Calculations on ScGaSb₂Te₆ in R3m, rhombohedral with DFT-LDA (remark: doubtful) yield a DOS within ~0.2 eV of EF of 0.347 states/eV per atom.